Computed values

When tetragonal Ba3Lu2O5Te in P4/mmm, tetragonal is calculated with r²SCAN with the gap of HSE06, with independent particles, the highest principal long-wave refractive index is 2.19 and the energy of the single oscillator that stands for its dispersion is 7.0 eV.